Task: estimate the GGA-PBEsol result for MnFe6Pt (Pmm2).
Answer: unit-cell volume 93.71 Å³ and number of atoms in the cell 8